Computed values

Task: estimate the G₀W₀@r2SCAN result for BaZnSi [P63/mmc].
Answer: G0W0 quasiparticle lifetime of electrons 2 eV above the Fermi level 4.2 fs, electron IMFP at 2 eV (G0W0) 2.4 nm, electron IMFP at 5 eV (G0W0) 1.2 nm, G0W0 quasiparticle lifetime of holes 2 eV below the Fermi level 2.7 fs and inelastic mean free path (IMFP) of 2 eV holes from G₀W₀ 1.4 nm

Task: estimate the DFT (r2SCAN) result for Ni2Zn3Sn2 [P63/mmc].
Answer: volume-normalized absorption cross section of a small nanosphere in water (400–700 nm) 15 μm²/μm³ and volume-normalized absorption cross section of a small nanosphere in water (700–1350 nm) 5.7 μm²/μm³

Q: What does DFT (r2SCAN) give for a random alloy of Ru0.5Ti0.5O2 [P42/mnm]?
A: The volume per atom is 11 Å3/atom.

Task: estimate the revPBE result for δ′-LiAl3 [Pm-3m].
Answer: bulk modulus B_0 62 GPa